Calculated properties

Li₆Be₃SiGe₂ (Imm2) by PBEsol -> unit cell volume (Z = 2) 290.4 Å³
MgRh2 (P63/mmc) by r2SCAN+rVV10 -> volume of the unit cell (12 atoms) 186.7 Å³
Zn3HgSe4 (P-43m) by PET-OMAD-S (machine-learned potential) -> unit cell volume (8 atoms) 190.7 Å³
Nb₉Ni₄Ga (I4/mcm) by PBE -> unit cell volume (56 atoms) 888.7 Å³
SnGeSb₂Te₅ (Cm) by PET-MAD-S 1.6 (machine-learned potential) -> cell volume (18 atoms) 590.7 Å³
Ag₂TaNbO₆ (C2) by SevenNet-l3i5 (machine-learned potential) -> unit cell volume 338.4 Å³, number of formula units Z 2
SrGaSnH (P3m1) by r2SCAN -> conventional cell volume 88.52 Å³, number of atoms in the cell 4
cassiterite (SnO₂) by MACE-MPA-0+D3(BJ) (machine-learned potential) -> conventional cell volume (Z = 2) 73.98 Å³
AgTlTe (Pnma) by PBEsol -> cell volume V (Z = 4) 321.9 Å³
GaB₂As₂Sb (P3m1) by PET-OMAD-S (machine-learned potential) -> unit cell volume 107.7 Å³, number of formula units Z 1
Ca2IrGaO6 (C2/m) by r2SCAN -> volume of the unit cell 227.3 Å³, number of atoms in the cell 20, volume per atom 11.36 Å³
Ga4PSb3 (Cm) by CHGNet 0.3.0 (machine-learned potential) -> cell volume (16 atoms) 432.7 Å³, volume per atom 27.04 Å³
ordered Zn₄Al₀.₅Ga₀.₅ (C2/m) by PBEsol -> unit-cell volume (20 atoms) 293.7 Å³
LuScY₂O₆ (Cm) by PBEsol -> unit cell volume (20 atoms) 277.2 Å³
MgScCu₂ (Fm3̄m) by r2SCAN -> cell volume V 255.7 Å³, number of formula units Z 4
LuRbO₂ (R3̄m) by HSE06 -> conventional cell volume (hexagonal axes) 225.4 Å³, number of atoms in the cell 12
BiSbSTe₂ (R3m) by PBE+D3(BJ) -> conventional cell volume (hexagonal axes) 441.6 Å³, number of atoms in the cell 15
LiSc2O3 (C2/m) by r2SCAN -> cell volume 247.0 Å³, number of atoms in the cell 24
BeAg2SnSe4 (I-4) by r2SCAN -> unit cell volume (Z = 2) 392.1 Å³
La₃Pt₃Bi₄ (I4̄3d) by PET-OMAD-S (machine-learned potential) -> cell volume (40 atoms) 1033 Å³
InAlPAs (Pmn21) by SCAN -> unit cell volume (8 atoms) 192.3 Å³, volume per atom 24.04 Å³
GaCu₂ (I4/mmm) by PBEsol -> unit cell volume 74.53 Å³, number of atoms in the cell 6
ScCo2 (Fd-3m) by LDA -> unit cell volume 296.2 Å³, number of atoms in the cell 24
Ta2WCN2 (Pm) by PET-OMat-S (machine-learned potential) -> volume of the conventional unit cell (Z = 1) 68.82 Å³